First-principles data

- orthorhombic NaLaGa4S8 (Fddd), La(Ga) center, lattice site 32h, frac. coords 0.09 0.3 0.25, in the growth limit where the defect forms most readily: r²SCAN with HSE06 band edges formation energy with Fermi level in mid gap 1.75 eV